Calculated properties

AgMgBeAlTe4 [P3m1]; r²SCAN+rVV10; unit cell volume: 220.9 Å³; number of atoms in the cell: 8
Hf5In2B8 [P-3m1]; r2SCAN; volume of the unit cell: 186.0 Å³; number of atoms in the cell: 15
LaCrGe3 [P63/mmc]; PBEsol; volume of the conventional unit cell: 183.7 Å³; number of atoms in the cell: 10
Al3MnSi2Zr3 [#189]; r2SCAN; unit cell volume: 149.7 Å³; number of atoms in the cell: 9
Ge2O6Sn [#46]; r2SCAN; unit cell volume: 522.6 Å³; number of atoms in the cell: 36
As3Cd2Ge2P [#5]; PBEsol; unit cell volume: 387.8 Å³; number of formula units Z: 2
1T-HfS2 [P-3m1]; r²SCAN+rVV10; volume of the unit cell: 67.11 Å³; number of atoms in the cell: 3; volume per atom: 22.37 Å³
PdPtSi [#119]; PBE; unit cell volume (Z = 2): 94.26 Å³